Simulation summary

Ti$_3$MoCo$_2$Si$_3$ (No. 38), (010)-oriented surface, 5.4 Å slab | r²SCAN | E$_{surf}$: 2.60 J m-2
dolomite CaMg(CO$_3$)$_2$ (No. 148), interstitial calcium | r2SCAN with HSE06 band edges (remark: further charges may be stable) | E$_{CBM}$ - E(2+/+): 3.21 eV | E(+/0) - E$_{VBM}$: 4.64 eV | E$_{CBM}$ - E(+/0): 2.58 eV